Within r2SCAN+U, BaCaCuO$_3$ [No. 12] is found to have an E$_{hull}$ of 41 meV/atom and a density ρ of 5.47 g/cm3.